Simulation summary

Compound	Symmetry	Theory	Volume of the conventional unit cell [Å³]	Number of atoms in the cell
Ni3Rh2	I4/mmm	r²SCAN	121.0	10